brown phase BaNd2CuO5 | r2SCAN | cell volume (Z = 2): 263.0 Å³ | volume per atom: 14.61 Å³
fluorite-type chromium dioxide | SCAN+rVV10 | cell volume (Z = 4): 101.2 Å³
InGa2AlP4 (P-4m2) | GFN1-xTB (tight binding) | unit-cell volume: 183.5 Å³ | number of formula units Z: 1
BiSbSe3 (C2/m) | LDA | unit cell volume: 514.8 Å³ | number of formula units Z: 4
HfAuAg (I4mm) | BEEF-vdW | unit cell volume: 114.1 Å³ | number of atoms in the cell: 6
SrCaMgAsSb (Cmc2_1) | HSE06 | volume of the unit cell (Z = 4): 592.6 Å³ | volume per atom: 29.63 Å³
AuIn2 (Fm-3m) | PBE | unit-cell volume (Z = 4): 299.3 Å³ | volume per atom: 24.94 Å³
Pt2Te3 (C2/m) | PBEsol | cell volume V: 467.9 Å³ | number of atoms in the cell: 20 | volume per atom: 23.40 Å³
GeSi5 (C2/m) | GFN1-xTB (tight binding) | volume of the conventional unit cell (Z = 4): 535.4 Å³
SnSi5 (I-4m2) | GFN1-xTB (tight binding) | unit cell volume (12 atoms): 280.7 Å³ | volume per atom: 23.39 Å³
NaNbS3 (R3c) | PBE | cell volume V (hexagonal axes, 30 atoms): 660.1 Å³ | volume per atom: 22.00 Å³
In4AlP4As (Imm2) | r2SCAN+SOC | unit cell volume: 502.1 Å³ | number of formula units Z: 2 | volume per atom: 25.10 Å³
ZrNb3C4 (Pmmm) | PET-MAD-S 1.6 (machine-learned potential) | unit cell volume (8 atoms): 93.27 Å³
Ca2YRuO6 (C2/m) | r2SCAN (remark: not the ground state) | unit cell volume: 259.3 Å³ | number of formula units Z: 2
Ra2Y2O5 (Pbam) | r2SCAN | conventional cell volume: 335.3 Å³ | number of formula units Z: 2 | volume per atom: 18.63 Å³
Mo2RhIr (Pmmm) | PET-MAD-S 1.6 (machine-learned potential) | unit cell volume (Z = 1): 58.72 Å³ | volume per atom: 14.68 Å³
zirconium germanate (ZrGeO4) (I4_1/amd) | HSE06 | unit cell volume (24 atoms): 281.0 Å³ | volume per atom: 11.71 Å³
V3Cu4 (I4/mmm) | r2SCAN | cell volume V (Z = 2): 174.9 Å³
cesium silver bismuth chloride double perovskite | AM05 | volume of the conventional unit cell (40 atoms): 1259 Å³ | volume per atom: 31.48 Å³
Ni2RhGa (P4/mmm) | r2SCAN | volume of the conventional unit cell (4 atoms): 48.52 Å³
Cs3RbNa2P2 (P3m1) | PBEsol | volume of the unit cell: 290.4 Å³ | number of formula units Z: 1
Zn6SeS2Te3 (P31m) | PET-OMat-S (machine-learned potential) | cell volume V (Z = 1): 304.6 Å³
Sr2Ag3InGa4 (P-4m2) | r2SCAN | cell volume V: 223.5 Å³ | number of atoms in the cell: 10
NiTeO4 (Pnc2) | PBE0 | volume of the conventional unit cell (12 atoms): 129.1 Å³
KAgMnBr6 (P312) | r2SCAN+U+rVV10 | unit cell volume: 284.1 Å³ | number of formula units Z: 1
Ta5Cr (P-3m1) | PBEsol | unit cell volume: 99.81 Å³ | number of atoms in the cell: 6 | volume per atom: 16.63 Å³
Rh3GaC (Pm-3m) | HSEsol+SOC | conventional cell volume (5 atoms): 62.37 Å³ | volume per atom: 12.47 Å³
MnTiTe4 (P2/m) | r2SCAN+rVV10 | volume of the unit cell: 166.1 Å³ | number of atoms in the cell: 6
Ba2SrGa3 (P-1) | r2SCAN | unit-cell volume: 452.9 Å³ | number of formula units Z: 2
HfSe5 (Cmcm) | r2SCAN+D3(BJ)-ATM+SOC | volume of the unit cell: 628.3 Å³ | number of formula units Z: 4
Pa2USb2N3 (P4/nmm) | r2SCAN | unit cell volume (Z = 2): 318.6 Å³
galena (lead sulfide) | PET-OMat-S (machine-learned potential) | volume of the unit cell: 216.3 Å³ | number of atoms in the cell: 8